Computed values

* C9H9Br3N2O3 (P-1): r2SCAN+rVV10 electrons per atom (filled shells, N 2p) 3.6, band centre from the valence band top (filled shells, N 2p) -5.96 eV, electrons per atom (filled shells, Br 4p) 5.0, band centre from the valence band top (filled shells, Br 4p) -2.92 eV
* Hf2CuGe2 (C2/m): r2SCAN electrons per atom (filled shells, Hf 5d) 3.2, band centre from the Fermi level (filled shells, Hf 5d) -2.46 eV, electrons per atom (filled shells, Cu 3d) 9.6, band centre from the Fermi level (filled shells, Cu 3d) -4.01 eV, electrons per atom (filled shells, Ge 4s) 1.3, band centre from the Fermi level (filled shells, Ge 4s) -9.65 eV
* Sc2Pt2Sn (C2/c): r2SCAN electrons per atom (filled shells, Sc 3d) 1.8, band centre from the Fermi level (filled shells, Sc 3d) -2.52 eV, electrons per atom (filled shells, Pt 5d) 9.0, band centre from the Fermi level (filled shells, Pt 5d) -3.93 eV, electrons per atom (filled shells, Sn 5s) 1.4, band centre from the Fermi level (filled shells, Sn 5s) -8.27 eV
* BaCaZnF6 (Imma): r2SCAN electrons per atom (filled shells, Ba 5p) 6.0, band centre from the valence band top (filled shells, Ba 5p) -10.02 eV, electrons per atom (filled shells, Zn 3d) 10, band centre from the valence band top (filled shells, Zn 3d) -3.02 eV, electrons per atom (filled shells, F 2p) 5.8, band centre from the valence band top (filled shells, F 2p) -2.65 eV
* LaPtGa2Al4 (P4/mmm): r2SCAN electrons per atom (filled shells, Ga 4s) 1.0, band centre from the Fermi level (filled shells, Ga 4s) -7.19 eV, electrons per atom (filled shells, Ga 4p) 2.3, band centre from the Fermi level (filled shells, Ga 4p) -3.10 eV, electrons per atom (filled shells, Al 3p) 2.0, band centre from the Fermi level (filled shells, Al 3p) -3.93 eV
* Zr2Cu4Zn5 (Fmmm): r2SCAN electrons per atom (filled shells, Zr 4d) 3.5, band centre from the Fermi level (filled shells, Zr 4d) -2.06 eV, electrons per atom (filled shells, Cu 3d) 9.7, band centre from the Fermi level (filled shells, Cu 3d) -3.52 eV, electrons per atom (filled shells, Zn 3d) 10, band centre from the Fermi level (filled shells, Zn 3d) -7.59 eV
* HfTaN2 (Pbcm): r2SCAN electrons per atom (filled shells, Hf 5d) 2.5, band centre from the Fermi level (filled shells, Hf 5d) -4.38 eV, electrons per atom (filled shells, Ta 5d) 3.3, band centre from the Fermi level (filled shells, Ta 5d) -4.17 eV, electrons per atom (filled shells, N 2p) 4.1, band centre from the Fermi level (filled shells, N 2p) -5.77 eV
* Y4MgRu2Zn (R-3m): r2SCAN electrons per atom (filled shells, Y 4d) 2.3, band centre from the Fermi level (filled shells, Y 4d) -1.76 eV, electrons per atom (filled shells, Ru 4d) 7.6, band centre from the Fermi level (filled shells, Ru 4d) -1.67 eV, electrons per atom (filled shells, Zn 3d) 9.9, band centre from the Fermi level (filled shells, Zn 3d) -7.41 eV
* Cs2NaAu3(CN)6 (P63/mmc): r2SCAN electrons per atom (filled shells, N 2p) 3.6, band centre from the valence band top (filled shells, N 2p) -2.94 eV
* C10H4Fe2O7S (P-1): r2SCAN+rVV10 electrons per atom (filled shells, Fe 3d) 6.8, band centre from the valence band top (filled shells, Fe 3d) -1.88 eV, electrons per atom (filled shells, H 1s) 0.6, band centre from the valence band top (filled shells, H 1s) -4.69 eV, electrons per atom (filled shells, C 2p) 2.4, band centre from the valence band top (filled shells, C 2p) -5.27 eV
* Sc2Ti4Ni3N3 (C2/c): r2SCAN electrons per atom (filled shells, Sc 3d) 1.7, band centre from the Fermi level (filled shells, Sc 3d) -2.41 eV, electrons per atom (filled shells, Ti 3d) 2.7, band centre from the Fermi level (filled shells, Ti 3d) -2.70 eV, electrons per atom (filled shells, Ni 3d) 8.8, band centre from the Fermi level (filled shells, Ni 3d) -2.23 eV
* CaPt2In5 (Immm): r2SCAN electrons per atom (filled shells, Pt 5d) 9.1, band centre from the Fermi level (filled shells, Pt 5d) -3.45 eV, electrons per atom (filled shells, In 5s) 1.1, band centre from the Fermi level (filled shells, In 5s) -5.88 eV, electrons per atom (filled shells, In 5p) 2.1, band centre from the Fermi level (filled shells, In 5p) -3.56 eV
* BaSn3Sb4 (Pnma): r2SCAN+rVV10 electrons per atom (filled shells, Ba 5p) 6.0, band centre from the Fermi level (filled shells, Ba 5p) -13.82 eV, electrons per atom (filled shells, Sn 5s) 1.6, band centre from the Fermi level (filled shells, Sn 5s) -6.99 eV, electrons per atom (filled shells, Sn 5p) 2.3, band centre from the Fermi level (filled shells, Sn 5p) -3.20 eV
* WMo2Cr3 (Cmmm): r2SCAN electrons per atom (filled shells, W 5d) 4.9, band centre from the Fermi level (filled shells, W 5d) -3.10 eV, electrons per atom (filled shells, Mo 4d) 5.2, band centre from the Fermi level (filled shells, Mo 4d) -3.01 eV, electrons per atom (filled shells, Cr 3d) 5.1, band centre from the Fermi level (filled shells, Cr 3d) -2.33 eV
* BaCo2Ga3Al6 (P6/mmm): r2SCAN electrons per atom (filled shells, Ga 4p) 2.2, band centre from the Fermi level (filled shells, Ga 4p) -4.01 eV, electrons per atom (filled shells, Al 3p) 2.2, band centre from the Fermi level (filled shells, Al 3p) -3.55 eV
* LaCrSnO6 (P-31c): r2SCAN+U electrons per atom (filled shells, La 5d) 1.0, band centre from the valence band top (filled shells, La 5d) -3.05 eV, electrons per atom (filled shells, La 4f) 0.2, band centre from the valence band top (filled shells, La 4f) -2.00 eV, electrons per atom (filled shells, Cr 3d) 3.8, band centre from the valence band top (filled shells, Cr 3d) -3.69 eV
* CaLaBi (I4/mmm): r2SCAN+rVV10 electrons per atom (filled shells, Bi 6p) 4.3, band centre from the Fermi level (filled shells, Bi 6p) -2.39 eV
* CrMn2SnN (P4/mmm): r2SCAN electrons per atom (filled shells, Cr 3d) 4.9, band centre from the Fermi level (filled shells, Cr 3d) -2.40 eV, electrons per atom (filled shells, Mn 3d) 5.5, band centre from the Fermi level (filled shells, Mn 3d) -3.26 eV, electrons per atom (filled shells, Sn 5s) 1.5, band centre from the Fermi level (filled shells, Sn 5s) -8.37 eV
* URuSb (P-62m): r2SCAN electrons per atom (filled shells, Sb 5s) 1.4, band centre from the Fermi level (filled shells, Sb 5s) -10.30 eV, electrons per atom (filled shells, Sb 5p) 3.1, band centre from the Fermi level (filled shells, Sb 5p) -3.87 eV
* Mg5PdPb (P4/mmm): r2SCAN electrons per atom (filled shells, Pd 4d) 9.7, band centre from the Fermi level (filled shells, Pd 4d) -3.41 eV, electrons per atom (filled shells, Pb 6s) 1.9, band centre from the Fermi level (filled shells, Pb 6s) -8.96 eV, electrons per atom (filled shells, Pb 6p) 4.4, band centre from the Fermi level (filled shells, Pb 6p) -2.57 eV
* Rb3Rh2IrSe6 (C2/m): r2SCAN electrons per atom (filled shells, Se 4p) 4.6, band centre from the valence band top (filled shells, Se 4p) -3.10 eV
* K2Mg(SO4)2·2H2O (P-1): r2SCAN electrons per atom (filled shells, O 2p) 5.0, band centre from the valence band top (filled shells, O 2p) -2.84 eV
* LaPd5P2 (Immm): r2SCAN electrons per atom (filled shells, P 3p) 3.6, band centre from the Fermi level (filled shells, P 3p) -4.70 eV
* Sr2Bi3V3O14 (P-1): r2SCAN electrons per atom (filled shells, O 2p) 4.9, band centre from the valence band top (filled shells, O 2p) -2.22 eV
* NdYbS3 (Cmcm): r2SCAN electrons per atom (filled shells, Nd 5d) 1.8, electrons per atom (filled shells, Yb 5d) 1.9, electrons per atom (filled shells, Yb 4f) 13.3, band centre from the Fermi level (filled shells, Yb 4f) -1.57 eV, electrons per atom (filled shells, S 3p) 4.7, band centre from the Fermi level (filled shells, S 3p) -1.95 eV
* Ba6SbI3Br2 (C2/m): r2SCAN+rVV10 electrons per atom (filled shells, Ba 5p) 6.0, band centre from the Fermi level (filled shells, Ba 5p) -15.13 eV, electrons per atom (filled shells, Sb 5s) 1.8, band centre from the Fermi level (filled shells, Sb 5s) -9.10 eV, electrons per atom (filled shells, Sb 5p) 4.9, band centre from the Fermi level (filled shells, Sb 5p) -2.35 eV
* BaPd2Sn3 (C2/m): r2SCAN electrons per atom (filled shells, Sn 5p) 2.8, band centre from the Fermi level (filled shells, Sn 5p) -3.02 eV
* K2CeAlSi4O12 (C2/c): r2SCAN+U electrons per atom (filled shells, K 3p) 6.0, band centre from the valence band top (filled shells, K 3p) -14.72 eV, electrons per atom (filled shells, Ce 5d) 1.1, band centre from the valence band top (filled shells, Ce 5d) -5.46 eV, electrons per atom (filled shells, Ce 4f) 1.2, band centre from the valence band top (filled shells, Ce 4f) -0.34 eV
* Fe2Ni2Pd2Pt (C2/m): r2SCAN electrons per atom (filled shells, Fe 3d) 6.5, band centre from the Fermi level (filled shells, Fe 3d) -3.67 eV, electrons per atom (filled shells, Ni 3d) 8.8, band centre from the Fermi level (filled shells, Ni 3d) -2.05 eV, electrons per atom (filled shells, Pd 4d) 9.3, band centre from the Fermi level (filled shells, Pd 4d) -3.57 eV
* La4NSe2S (P2/m): r2SCAN+rVV10 electrons per atom (filled shells, Se 4p) 4.5, band centre from the Fermi level (filled shells, Se 4p) -3.97 eV, electrons per atom (filled shells, S 3p) 4.4, band centre from the Fermi level (filled shells, S 3p) -4.70 eV
* Y5CS4 (I4/mmm): r2SCAN electrons per atom (filled shells, Y 4d) 2.1, electrons per atom (filled shells, C 2p) 3.4, band centre from the Fermi level (filled shells, C 2p) -1.93 eV, electrons per atom (filled shells, S 3p) 4.7, band centre from the Fermi level (filled shells, S 3p) -5.35 eV
* La2CuN (Cmcm): r2SCAN electrons per atom (filled shells, N 2p) 3.9, band centre from the Fermi level (filled shells, N 2p) -2.79 eV